Computed values

HSE06 gives BeHgMgS3 (space group Imm2) a strong optical absorption onset E_onset at 10 μm⁻¹ of 3.510 eV, a reflectance at 589 nm of 17.50 %, a refractive index at a wavelength of 589 nm of 2.438, a k at 589 nm of 0.000, a refractive index at a wavelength of 193 nm of 2.759 and a k at 193 nm of 0.727.